First-principles data

| compound | symmetry | case | functional | remark | result |
|---|---|---|---|---|---|
| Tl3Mg2Cl7 | Cmmm | - | r²SCAN+rVV10 | - | E_hull 21 meV per atom; energy of cohesion 3.38 eV/atom; volumetric mass density 5.05 g/cm³; ΔEf with SOC -1.675 eV/atom |
| NaSnP | P63mc | - | r²SCAN+rVV10 | - | vib. free energy (50 K) 30 meV per atom; vib. free energy (100 K) 25 meV per atom; vib. free energy (200 K) 4 meV per atom; vib. free energy (298 K) -28 meV per atom; vib. free energy (600 K) -169 meV per atom; vib. free energy (1000 K) -415 meV per atom |
| Al3PAs2 | P3m1 | - | GFN1-xTB (tight binding) | without LO-TO splitting | ω_max(Γ) 408 cm-1 |
| BaBi2O6 | Fddd | electrons as charge carriers | r²SCAN+SOC | - | S (900 K, doping 1e+18 cm⁻³) -544 μV/K; S (900 K, doping 1e+19 cm⁻³) -348 μV/K; S (900 K, doping 1e+20 cm⁻³) -166 μV/K |
| MgSiTeO6 | P-31c | at 600 K | DFT-r2SCAN | - | cubic-to-harmonic force ratio in percent at classical thermal displacements 15; Γ_4ph as a percentage of Γ_total for heat-carrying phonons 7; coherences' conductivity κC as a percentage of total lattice thermal conductivity 6 |
| Sc2TiInN | P4/mmm | - | DFT-r2SCAN | - | small-sphere absorption in water over the 400–700 nm range 12 μm²/μm³; small-sphere absorption in water over the 700–1350 nm range 4.8 μm²/μm³ |
| YScHf2As4 | P2/m | - | DFT-r2SCAN | - | volume 21 Å^3/atom |
| FeZrNbO6 | P42nm | - | spin-polarised G0W0 from r²SCAN | - | G0W0 quasiparticle energy of the lowest unoccupied d level measured from EC (r2SCAN start) 0.00 eV |
| CaCuSb | P63/mmc | - | DFT-r2SCAN | - | Ca RMS displacement per axis at 0 K 0.055 Å; Cu RMS displacement per axis at 0 K 0.051 Å; Sb RMS displacement per axis at 0 K 0.038 Å |
| Y6SbS4 | Cmcm | - | DFT-r2SCAN | - | real part of the dielectric function at 633 nm -3.6; ε2 at 633 nm 8.1 |
| melt-quenched amorphous Zr0.75Ta0.25 | - | - | DFT-r2SCAN | a learned potential made the glass | gravimetric density 8.540 g/cm³; average coordination number 12.36; average bond distance 3.156 Å; formation energy per atom 0.170 eV/atom |
| Li2Mg(CO3)2·2H2O | P21/c | - | r²SCAN+rVV10 | - | volume 9 Å^3/atom |
| gallium niobate (GaNbO4) | Pnc2 | - | DFT-PBEsol | - | lowest zone-center optical phonon frequency (negative if imaginary) 118.3 cm-1; mean clamped-ion dielectric constant 5.598; direction-averaged lattice contribution to the thermal conductivity at 300 K 4.978 W/mK; average lattice thermal conductivity of the isotopically pure crystal at 300 K 4.987 W/mK; direction-averaged n(0) 2.366 |
| PdCu | R-3m | - | vdW-DF-cx | - | near-Fermi-level density of states (DOS, window half-width ≈ 0.2 eV) 0.473 states/eV per atom; average band velocity magnitude at EF 6.286 10⁵ m/s |
| BaLa2ZnO5 | I4/mcm | - | DFT-r2SCAN | - | conduction-band effective mass 0.95 m0 |
| Cd2CoBr6 | P-31m | - | r²SCAN+U+rVV10 | - | volume 28 Å^3/atom |